First-principles data

Crystal, Space group, Case, Theory, Result
rhombohedral MnIn4SnS8, R3m, at 600 K, DFT (r2SCAN), phonon frequency at which cumulative κ_lat reaches 50% of the total 32 cm-1; phonon frequency at which cumulative κ_lat reaches 90% of the total 98 cm-1
NaScGe2O6 pyroxene, -, at 300 K, DFT (r2SCAN), phonon frequency at which cumulative κ_lat reaches 50% of the total 65 cm-1; phonon frequency at which cumulative κ_lat reaches 90% of the total 263 cm-1
rhombohedral Zn3InAlO6, R3m, at 600 K, DFT (r2SCAN), phonon frequency at which cumulative κ_lat reaches 50% of the total 72 cm-1; phonon frequency at which cumulative κ_lat reaches 90% of the total 190 cm-1
orthorhombic caesium iodate, Pmn21, at 300 K, DFT (r2SCAN), phonon frequency at which cumulative κ_lat reaches 50% of the total 37 cm-1; phonon frequency at which cumulative κ_lat reaches 90% of the total 85 cm-1
monoclinic Na2Cu2TeO6, C2/m, at 300 K, DFT (r2SCAN), phonon frequency at which cumulative κ_lat reaches 50% of the total 68 cm-1; phonon frequency at which cumulative κ_lat reaches 90% of the total 195 cm-1
tetragonal In2SiTe, I-42d, at 600 K, r²SCAN+rVV10, phonon frequency at which cumulative κ_lat reaches 50% of the total 31 cm-1; phonon frequency at which cumulative κ_lat reaches 90% of the total 76 cm-1
Ba5B4TeO14, P4/mnc, at 300 K, DFT (r2SCAN), phonon frequency at which cumulative κ_lat reaches 50% of the total 46 cm-1; phonon frequency at which cumulative κ_lat reaches 90% of the total 293 cm-1
tetragonal RbMgP, P4/nmm, at 300 K, r²SCAN+rVV10, phonon frequency at which cumulative κ_lat reaches 50% of the total 49 cm-1; phonon frequency at which cumulative κ_lat reaches 90% of the total 219 cm-1
monoclinic ZnInGeAs3, Cm, at 300 K, r²SCAN+rVV10, phonon frequency at which cumulative κ_lat reaches 50% of the total 41 cm-1; phonon frequency at which cumulative κ_lat reaches 90% of the total 99 cm-1
monoclinic Sc3AsTe3, P21/m, at 300 K, r²SCAN+rVV10, phonon frequency at which cumulative κ_lat reaches 50% of the total 45 cm-1; phonon frequency at which cumulative κ_lat reaches 90% of the total 107 cm-1
scheelite-type lutetium vanadate, -, at 300 K, DFT (r2SCAN), phonon frequency at which cumulative κ_lat reaches 50% of the total 63 cm-1; phonon frequency at which cumulative κ_lat reaches 90% of the total 259 cm-1
ZnMnSnO4, P4122, at 300 K, r²SCAN+U, phonon frequency at which cumulative κ_lat reaches 50% of the total 49 cm-1; phonon frequency at which cumulative κ_lat reaches 90% of the total 95 cm-1
rhombohedral TiVO3, R3c, at 300 K, r²SCAN+U, phonon frequency at which cumulative κ_lat reaches 50% of the total 107 cm-1; phonon frequency at which cumulative κ_lat reaches 90% of the total 240 cm-1
triclinic Na2BSO4F3, P-1, at 300 K, DFT (r2SCAN), phonon frequency at which cumulative κ_lat reaches 50% of the total 48 cm-1
monoclinic dimagnesium tricarbide, C2/m, at 300 K, DFT (r2SCAN), phonon frequency at which cumulative κ_lat reaches 50% of the total 132 cm-1; phonon frequency at which cumulative κ_lat reaches 90% of the total 303 cm-1
orthorhombic MnSe2O5, Pbcn, at 300 K, r²SCAN+U, phonon frequency at which cumulative κ_lat reaches 50% of the total 42 cm-1; phonon frequency at which cumulative κ_lat reaches 90% of the total 159 cm-1
rhombohedral Y3In3TiS8, R-3m, at 300 K, r²SCAN+rVV10, phonon frequency at which cumulative κ_lat reaches 50% of the total 113 cm-1; phonon frequency at which cumulative κ_lat reaches 90% of the total 238 cm-1
SrZnZr2N4, Cmcm, at 300 K, DFT (r2SCAN), phonon frequency at which cumulative κ_lat reaches 50% of the total 80 cm-1; phonon frequency at which cumulative κ_lat reaches 90% of the total 284 cm-1
double perovskite Sr2CoUO6, -, at 600 K, r²SCAN+U, phonon frequency at which cumulative κ_lat reaches 50% of the total 54 cm-1; phonon frequency at which cumulative κ_lat reaches 90% of the total 481 cm-1
orthorhombic LaTiAsO2, Cmcm, at 600 K, DFT (r2SCAN), phonon frequency at which cumulative κ_lat reaches 50% of the total 77 cm-1; phonon frequency at which cumulative κ_lat reaches 90% of the total 201 cm-1
PtGeS, Pca21, at 600 K, DFT (r2SCAN), phonon frequency at which cumulative κ_lat reaches 50% of the total 70 cm-1; phonon frequency at which cumulative κ_lat reaches 90% of the total 110 cm-1
orthorhombic lithium metaantimonate, Pnna, at 300 K, DFT (r2SCAN), phonon frequency at which cumulative κ_lat reaches 50% of the total 66 cm-1; phonon frequency at which cumulative κ_lat reaches 90% of the total 196 cm-1
monoclinic BaCuCrTe3, P21/m, at 300 K, r²SCAN+rVV10, phonon frequency at which cumulative κ_lat reaches 50% of the total 33 cm-1; phonon frequency at which cumulative κ_lat reaches 90% of the total 86 cm-1
cubic KYb3F10, Fm-3m, at 300 K, DFT (r2SCAN), phonon frequency at which cumulative κ_lat reaches 50% of the total 49 cm-1; phonon frequency at which cumulative κ_lat reaches 90% of the total 126 cm-1
Bi4O7, P-1, at 300 K, DFT (r2SCAN), phonon frequency at which cumulative κ_lat reaches 50% of the total 39 cm-1; phonon frequency at which cumulative κ_lat reaches 90% of the total 306 cm-1
CuNbO3, P21/c, at 300 K, DFT (r2SCAN), phonon frequency at which cumulative κ_lat reaches 50% of the total 92 cm-1; phonon frequency at which cumulative κ_lat reaches 90% of the total 268 cm-1
monoclinic AgSi2BO6, C2/c, at 300 K, DFT (r2SCAN), phonon frequency at which cumulative κ_lat reaches 50% of the total 191 cm-1; phonon frequency at which cumulative κ_lat reaches 90% of the total 430 cm-1
orthorhombic magnesium metasilicate, Pbca, at 600 K, DFT (r2SCAN), phonon frequency at which cumulative κ_lat reaches 50% of the total 96 cm-1; phonon frequency at which cumulative κ_lat reaches 90% of the total 334 cm-1
hexagonal praseodymium tribromide, P63/m, at 300 K, r²SCAN+rVV10, phonon frequency at which cumulative κ_lat reaches 50% of the total 45 cm-1; phonon frequency at which cumulative κ_lat reaches 90% of the total 122 cm-1
monoclinic MnPtSbO6, C2/c, at 300 K, r²SCAN+U, phonon frequency at which cumulative κ_lat reaches 50% of the total 80 cm-1; phonon frequency at which cumulative κ_lat reaches 90% of the total 205 cm-1
hexagonal AuGaO2, P63/mmc, at 300 K, DFT (r2SCAN), phonon frequency at which cumulative κ_lat reaches 50% of the total 76 cm-1; phonon frequency at which cumulative κ_lat reaches 90% of the total 200 cm-1
monoclinic RbVP2S7, C2, at 300 K, r²SCAN+rVV10, phonon frequency at which cumulative κ_lat reaches 50% of the total 49 cm-1; phonon frequency at which cumulative κ_lat reaches 90% of the total 246 cm-1